{"compound": "TaNbSn", "space_group": "Cmcm", "method": "PBEsol, quasi-harmonic to first order, at constant pressure, with the electrons' part, if any", "heat capacity at constant pressure at 300 K by PBEsol [J/(mol K)]": 73.2}
{"compound": "LaCo6Ni6B6", "space_group": "R-3m", "method": "PBEsol, quasi-harmonic to first order, at constant pressure, with the electrons' part, if any", "heat capacity at constant pressure at 300 K by PBEsol [J/(mol K)]": 399}
{"compound": "CaPtAs", "space_group": "P6₃/mmc", "method": "PBEsol, quasi-harmonic to first order, at constant pressure", "heat capacity at constant pressure at 300 K by PBEsol [J/(mol K)]": 74.1}
{"compound": "Al₂CO", "space_group": "Pna2₁", "method": "PBEsol, quasi-harmonic to first order, at constant pressure, with the electrons' part, if any", "heat capacity at constant pressure at 300 K by PBEsol [J/(mol K)]": 67.6}
{"compound": "Ag₆ZnGa", "space_group": "Fm3̄m", "method": "PBEsol, quasi-harmonic to first order, at constant pressure", "heat capacity at constant pressure at 300 K by PBEsol [J/(mol K)]": 205.6}
{"compound": "Ti3Mo2Si3C", "space_group": "P63/mcm", "method": "PBEsol, quasi-harmonic to first order, at constant pressure, with the electrons' part, if any", "heat capacity at constant pressure at 300 K by PBEsol [J/(mol K)]": 191.7}
{"compound": "V₂MoP", "space_group": "P4₂/mmc", "method": "PBEsol, quasi-harmonic to first order, at constant pressure, with the electrons' part, if any", "heat capacity at constant pressure at 300 K by PBEsol [J/(mol K)]": 90.8}
{"compound": "Y₂ScC₄S", "space_group": "Imm2", "method": "PBEsol, quasi-harmonic to first order, at constant pressure", "heat capacity at constant pressure at 300 K by PBEsol [J/(mol K)]": 160.8}